Simulation summary

Ba2SbTe (C2/m, no. 12); r2SCAN; conventional cell volume: 675.0 Å³; number of formula units Z: 4
gallium aluminum nitride GaAl4N5 (I4/m, no. 87); PET-OMat-S+D3(BJ) (machine-learned potential); conventional cell volume: 169.4 Å³; number of formula units Z: 2
intermetallic Zr5CoAu2 (Pbam, no. 55); r2SCAN; conventional cell volume (16 atoms): 325.4 Å³
scandium telluride Sc2Te3 (Immm, no. 71); HSE06; conventional cell volume: 305.5 Å³; number of atoms in the cell: 10
strontium thallium tantalum oxide Sr2TlTaO6 (Fm-3m, no. 225); HSE06; conventional cell volume: 570.6 Å³; number of formula units Z: 4; volume per atom: 14.26 Å³
WRu3AlGa (I4/mmm); PBEsol; conventional cell volume: 329.3 Å³; number of formula units Z: 4
chalcopyrite BeSnAs2 (I-42d, no. 122); rev-vdW-DF2; conventional cell volume (16 atoms): 357.9 Å³
intermetallic Ti6GaPb (Pm-3, no. 200); MACE-MPA-0 (machine-learned potential); conventional cell volume: 139.0 Å³; number of formula units Z: 1
cesium lithium cadmium fluoride Cs2LiCdF6 (Fm-3m, no. 225); SevenNet-0 (machine-learned potential); conventional cell volume: 706.9 Å³; number of atoms in the cell: 40
scandium lead bismuth oxide ScPb2BiO6 (P4/mmm, no. 123); MACE-MPA-0 (machine-learned potential); conventional cell volume (Z = 1): 149.2 Å³
Bi4Se2S3Te (Cm, no. 8); PBE+D3; conventional cell volume: 571.0 Å³; number of formula units Z: 2
intermetallic HfPdGa2 (P4/mmm, no. 123); r2SCAN; conventional cell volume: 65.63 Å³; number of formula units Z: 1